Computed values

According to HSE06 with spin–orbit coupling, mobile holes (h⁺) in AlZnNa2F7 (space group Imma) has an absolute Seebeck coefficient S(T = 600 K) at doping level N = 1e+18 cm⁻³ of 735 uV/K, an absolute Seebeck coefficient S(T = 600 K) at doping level N = 1e+19 cm⁻³ of 536 uV/K, an absolute Seebeck coefficient S(T = 600 K) at doping level N = 1e+20 cm⁻³ of 339 uV/K and an absolute Seebeck coefficient S(T = 600 K) at doping level N = 1e+21 cm⁻³ of 147 uV/K.

At the r²SCAN with spin–orbit coupling level, holes in KAuS (space group Cmcm) shows an absolute Seebeck coefficient S(T = 600 K) at doping level N = 1e+18 cm⁻³ of 687 uV/K, an absolute Seebeck coefficient S(T = 600 K) at doping level N = 1e+19 cm⁻³ of 489 uV/K, an absolute Seebeck coefficient S(T = 600 K) at doping level N = 1e+20 cm⁻³ of 300 uV/K and an absolute Seebeck coefficient S(T = 600 K) at doping level N = 1e+21 cm⁻³ of 142 uV/K.

At the HSE06 with spin–orbit coupling level, mobile holes (h⁺) in AuAgBaSe2 (space group Cmme) shows an absolute Seebeck coefficient S(T = 600 K) at doping level N = 1e+18 cm⁻³ of 471 uV/K, an absolute Seebeck coefficient S(T = 600 K) at doping level N = 1e+19 cm⁻³ of 277 uV/K and an absolute Seebeck coefficient S(T = 600 K) at doping level N = 1e+20 cm⁻³ of 110 uV/K.

At the HSE06 with spin–orbit coupling level, mobile holes (h⁺) in Cu2AgPS4 (space group Pmn21) shows an absolute Seebeck coefficient S(T = 600 K) at doping level N = 1e+18 cm⁻³ of 572 uV/K, an absolute Seebeck coefficient S(T = 600 K) at doping level N = 1e+19 cm⁻³ of 376 uV/K, an absolute Seebeck coefficient S(T = 600 K) at doping level N = 1e+20 cm⁻³ of 200 uV/K and an absolute Seebeck coefficient S(T = 600 K) at doping level N = 1e+21 cm⁻³ of 107 uV/K.

According to HSE06 with spin–orbit coupling, mobile holes (h⁺) in stannite copper zinc silicon selenide has an absolute Seebeck coefficient S(T = 600 K) at doping level N = 1e+18 cm⁻³ of 614 uV/K, an absolute Seebeck coefficient S(T = 600 K) at doping level N = 1e+19 cm⁻³ of 418 uV/K, an absolute Seebeck coefficient S(T = 600 K) at doping level N = 1e+20 cm⁻³ of 239 uV/K and an absolute Seebeck coefficient S(T = 600 K) at doping level N = 1e+21 cm⁻³ of 116 uV/K.

At the HSE06 with spin–orbit coupling level, electrons in Ba2ZnN2 (space group I4/mmm) shows an absolute Seebeck coefficient S(T = 600 K) at doping level N = 1e+18 cm⁻³ of -605 uV/K, an absolute Seebeck coefficient S(T = 600 K) at doping level N = 1e+19 cm⁻³ of -408 uV/K, an absolute Seebeck coefficient S(T = 600 K) at doping level N = 1e+20 cm⁻³ of -216 uV/K and an absolute Seebeck coefficient S(T = 600 K) at doping level N = 1e+21 cm⁻³ of -68 uV/K.

At the HSE06 with spin–orbit coupling level, mobile holes (h⁺) in Zr3O3N2 (space group Cmcm) shows an absolute Seebeck coefficient S(T = 600 K) at doping level N = 1e+18 cm⁻³ of 765 uV/K, an absolute Seebeck coefficient S(T = 600 K) at doping level N = 1e+19 cm⁻³ of 566 uV/K, an absolute Seebeck coefficient S(T = 600 K) at doping level N = 1e+20 cm⁻³ of 370 uV/K and an absolute Seebeck coefficient S(T = 600 K) at doping level N = 1e+21 cm⁻³ of 189 uV/K.

According to HSE06 with spin–orbit coupling, holes in Ba4AgAuO6 (space group Cmcm) has an absolute Seebeck coefficient S(T = 600 K) at doping level N = 1e+18 cm⁻³ of 643 uV/K, an absolute Seebeck coefficient S(T = 600 K) at doping level N = 1e+19 cm⁻³ of 446 uV/K, an absolute Seebeck coefficient S(T = 600 K) at doping level N = 1e+20 cm⁻³ of 253 uV/K and an absolute Seebeck coefficient S(T = 600 K) at doping level N = 1e+21 cm⁻³ of 99 uV/K.

At the r²SCAN with spin–orbit coupling level, mobile holes (h⁺) in Ba7Cl2F12 (space group P-6) (remark: The holes are so heavy that they may hop rather than move in bands, which the calculation assumes) shows an absolute Seebeck coefficient S(T = 600 K) at doping level N = 1e+18 cm⁻³ of 750 uV/K, an absolute Seebeck coefficient S(T = 600 K) at doping level N = 1e+19 cm⁻³ of 552 uV/K, an absolute Seebeck coefficient S(T = 600 K) at doping level N = 1e+20 cm⁻³ of 353 uV/K and an absolute Seebeck coefficient S(T = 600 K) at doping level N = 1e+21 cm⁻³ of 159 uV/K.

According to r²SCAN with spin–orbit coupling, holes in Mg2SiO4 (space group P-3m1) has an absolute Seebeck coefficient S(T = 600 K) at doping level N = 1e+18 cm⁻³ of 763 uV/K, an absolute Seebeck coefficient S(T = 600 K) at doping level N = 1e+19 cm⁻³ of 564 uV/K, an absolute Seebeck coefficient S(T = 600 K) at doping level N = 1e+20 cm⁻³ of 367 uV/K and an absolute Seebeck coefficient S(T = 600 K) at doping level N = 1e+21 cm⁻³ of 179 uV/K.

According to HSE06 with spin–orbit coupling, mobile holes (h⁺) in Zn2MgF6 (space group P42/mnm) has an absolute Seebeck coefficient S(T = 600 K) at doping level N = 1e+18 cm⁻³ of 828 uV/K, an absolute Seebeck coefficient S(T = 600 K) at doping level N = 1e+19 cm⁻³ of 630 uV/K, an absolute Seebeck coefficient S(T = 600 K) at doping level N = 1e+20 cm⁻³ of 431 uV/K and an absolute Seebeck coefficient S(T = 600 K) at doping level N = 1e+21 cm⁻³ of 233 uV/K.

At the HSE06 with spin–orbit coupling level, electrons in Cu2CdGeSe2S2 (space group Fmm2) shows an absolute Seebeck coefficient S(T = 600 K) at doping level N = 1e+18 cm⁻³ of -341 uV/K, an absolute Seebeck coefficient S(T = 600 K) at doping level N = 1e+19 cm⁻³ of -161 uV/K and an absolute Seebeck coefficient S(T = 600 K) at doping level N = 1e+20 cm⁻³ of -63 uV/K.

At the r²SCAN with spin–orbit coupling level, conduction electrons in ordered GeTe0.8S0.2 (space group Imm2) (remark: The undoped crystal's own electrons and holes change the coefficient by 10 μV/K or more up to 10¹⁹ per cm³ at 600 K and up to 10²⁰ at 900 K, and the second set's often at heavier doping and lower temperature too. Those values, of which some even have their sign reversed, hang on the gap, and on giving electrons and holes the same relaxation time. r2SCAN usually makes a gap too narrow. HSE06 gives these bands a gap of 0.47 eV) shows an absolute Seebeck coefficient S(T = 600 K) at doping level N = 1e+18 cm⁻³ of 82 uV/K, an absolute Seebeck coefficient S(T = 600 K) at doping level N = 1e+19 cm⁻³ of -298 uV/K, an absolute Seebeck coefficient S(T = 600 K) at doping level N = 1e+20 cm⁻³ of -225 uV/K and an absolute Seebeck coefficient S(T = 600 K) at doping level N = 1e+21 cm⁻³ of -108 uV/K.

According to HSE06 with spin–orbit coupling, conduction electrons in β-dicalcium silicate has an absolute Seebeck coefficient S(T = 600 K) at doping level N = 1e+18 cm⁻³ of -487 uV/K, an absolute Seebeck coefficient S(T = 600 K) at doping level N = 1e+19 cm⁻³ of -292 uV/K and an absolute Seebeck coefficient S(T = 600 K) at doping level N = 1e+20 cm⁻³ of -120 uV/K.

At the HSE06 with spin–orbit coupling level, mobile holes (h⁺) in monoclinic silver carbonate shows an absolute Seebeck coefficient S(T = 600 K) at doping level N = 1e+18 cm⁻³ of 710 uV/K, an absolute Seebeck coefficient S(T = 600 K) at doping level N = 1e+19 cm⁻³ of 512 uV/K, an absolute Seebeck coefficient S(T = 600 K) at doping level N = 1e+20 cm⁻³ of 316 uV/K and an absolute Seebeck coefficient S(T = 600 K) at doping level N = 1e+21 cm⁻³ of 131 uV/K.

At the r²SCAN with spin–orbit coupling level, mobile holes (h⁺) in arsenopyrite-type rhodium diantimonide (remark: The undoped crystal's own electrons and holes change the coefficient by 10 μV/K or more up to 10¹⁹ per cm³ at 300 K, up to 10²⁰ at 600 K and up to 10²⁰ at 900 K, and the second set's often at heavier doping and lower temperature too. Those values, of which some even have their sign reversed, hang on the gap, and on giving electrons and holes the same relaxation time. HSE06 gives these bands a gap of 0.14 eV) shows an absolute Seebeck coefficient S(T = 600 K) at doping level N = 1e+18 cm⁻³ of -2 uV/K, an absolute Seebeck coefficient S(T = 600 K) at doping level N = 1e+19 cm⁻³ of 32 uV/K, an absolute Seebeck coefficient S(T = 600 K) at doping level N = 1e+20 cm⁻³ of 167 uV/K and an absolute Seebeck coefficient S(T = 600 K) at doping level N = 1e+21 cm⁻³ of 84 uV/K.

According to HSE06 with spin–orbit coupling, electrons in Th3P4 (space group I-43d) has an absolute Seebeck coefficient S(T = 600 K) at doping level N = 1e+18 cm⁻³ of -411 uV/K, an absolute Seebeck coefficient S(T = 600 K) at doping level N = 1e+19 cm⁻³ of -291 uV/K, an absolute Seebeck coefficient S(T = 600 K) at doping level N = 1e+20 cm⁻³ of -122 uV/K and an absolute Seebeck coefficient S(T = 600 K) at doping level N = 1e+21 cm⁻³ of -49 uV/K.

According to HSE06 with spin–orbit coupling, mobile holes (h⁺) in ordered Mg0.4Cd0.2Zn0.4Se (space group Imm2) has an absolute Seebeck coefficient S(T = 600 K) at doping level N = 1e+18 cm⁻³ of 579 uV/K, an absolute Seebeck coefficient S(T = 600 K) at doping level N = 1e+19 cm⁻³ of 382 uV/K, an absolute Seebeck coefficient S(T = 600 K) at doping level N = 1e+20 cm⁻³ of 191 uV/K and an absolute Seebeck coefficient S(T = 600 K) at doping level N = 1e+21 cm⁻³ of 69 uV/K.

According to r²SCAN with spin–orbit coupling, holes in PbSbO2Cl (space group Cmcm) has an absolute Seebeck coefficient S(T = 600 K) at doping level N = 1e+18 cm⁻³ of 686 uV/K, an absolute Seebeck coefficient S(T = 600 K) at doping level N = 1e+19 cm⁻³ of 488 uV/K, an absolute Seebeck coefficient S(T = 600 K) at doping level N = 1e+20 cm⁻³ of 291 uV/K and an absolute Seebeck coefficient S(T = 600 K) at doping level N = 1e+21 cm⁻³ of 116 uV/K.

At the HSE06 with spin–orbit coupling level, mobile holes (h⁺) in barium orthoborate (Ba3(BO3)2) (space group R-3c) (remark: The holes are so heavy that they may hop rather than move in bands, which the calculation assumes) shows an absolute Seebeck coefficient S(T = 600 K) at doping level N = 1e+18 cm⁻³ of 915 uV/K, an absolute Seebeck coefficient S(T = 600 K) at doping level N = 1e+19 cm⁻³ of 717 uV/K, an absolute Seebeck coefficient S(T = 600 K) at doping level N = 1e+20 cm⁻³ of 518 uV/K and an absolute Seebeck coefficient S(T = 600 K) at doping level N = 1e+21 cm⁻³ of 319 uV/K.

According to r²SCAN with spin–orbit coupling, conduction electrons in Bi2DyO4Cl (space group P4/mmm) has an absolute Seebeck coefficient S(T = 600 K) at doping level N = 1e+18 cm⁻³ of -439 uV/K, an absolute Seebeck coefficient S(T = 600 K) at doping level N = 1e+19 cm⁻³ of -246 uV/K and an absolute Seebeck coefficient S(T = 600 K) at doping level N = 1e+20 cm⁻³ of -90 uV/K.

According to HSE06 with spin–orbit coupling, mobile holes (h⁺) in Cd2Na14O9 (space group P-3) (remark: The holes are so heavy that they may hop rather than move in bands, which the calculation assumes) has an absolute Seebeck coefficient S(T = 600 K) at doping level N = 1e+18 cm⁻³ of 902 uV/K, an absolute Seebeck coefficient S(T = 600 K) at doping level N = 1e+19 cm⁻³ of 704 uV/K, an absolute Seebeck coefficient S(T = 600 K) at doping level N = 1e+20 cm⁻³ of 505 uV/K and an absolute Seebeck coefficient S(T = 600 K) at doping level N = 1e+21 cm⁻³ of 308 uV/K.

At the r²SCAN with spin–orbit coupling level, conduction electrons in strontium yttrium oxide (SrY2O4) (space group Fd-3m) shows an absolute Seebeck coefficient S(T = 600 K) at doping level N = 1e+18 cm⁻³ of -488 uV/K, an absolute Seebeck coefficient S(T = 600 K) at doping level N = 1e+19 cm⁻³ of -293 uV/K, an absolute Seebeck coefficient S(T = 600 K) at doping level N = 1e+20 cm⁻³ of -125 uV/K and an absolute Seebeck coefficient S(T = 600 K) at doping level N = 1e+21 cm⁻³ of -67 uV/K.

According to r²SCAN with spin–orbit coupling, mobile holes (h⁺) in tricalcium tungstate (Ca3WO6) (space group C2/m) (remark: The holes are so heavy that they may hop rather than move in bands, which the calculation assumes) has an absolute Seebeck coefficient S(T = 600 K) at doping level N = 1e+18 cm⁻³ of 865 uV/K, an absolute Seebeck coefficient S(T = 600 K) at doping level N = 1e+19 cm⁻³ of 666 uV/K, an absolute Seebeck coefficient S(T = 600 K) at doping level N = 1e+20 cm⁻³ of 468 uV/K and an absolute Seebeck coefficient S(T = 600 K) at doping level N = 1e+21 cm⁻³ of 269 uV/K.